At the r2SCAN+U, from the elastic constants level, monoclinic In2Te6Zn3 (space group C2) shows a v_L (polycrystal) of 3.27 km/s, a polycrystalline transverse sound velocity of 1.85 km/s and a Debye temperature θ_D calculated from elastic constants of 190 K.
At the r2SCAN, from the elastic constants level, Na5GaGe2 (space group P21/m) shows a v_L (polycrystal) of 3.83 km/s, a polycrystalline transverse sound velocity of 2.19 km/s and a Debye temperature θ_D calculated from elastic constants of 237 K.